Hf1 Mo2 N4 Nb1 (Pmm2) was studied in HSE06 hybrid DFT (remark: doubtful: it includes the strain energy of another functional's geometry), where its ΔHf equals -0.9 eV atom⁻¹.
Cu1 Ga1 In1 Zr1 (Pmmm) was studied in r2SCAN meta-GGA, where its number of electrons in occupied 4d states per Zr atom equals 3.3, its occupied Zr 4d band center relative to the Fermi level equals -2.05 eV, its number of electrons in occupied 3d states per Cu atom equals 9.7, its occupied Cu 3d band center relative to the Fermi level equals -2.91 eV, its number of electrons in occupied 5s states per In atom equals 1.1 and its occupied In 5s band center relative to the Fermi level equals -6.09 eV.
A random substitutional alloy of ZnGeₓSi₁₋ₓAs₂ (x = 0.5) (I-42d) was studied in r2SCAN meta-GGA, where its ΔHf equals -0.3 eV atom⁻¹.
In1 S4 Sb1 (P2/m) was studied in r2SCAN+rVV10, where its hydrostatic pressure coefficient of the energy gap equals -23.0 meV/GPa, its calculated volume deformation potential of the band gap aV equals 0.58 eV, its calculated direct-gap volume deformation potential aV equals -0.74 eV and its bulk modulus of elasticity equals 25.1 GPa.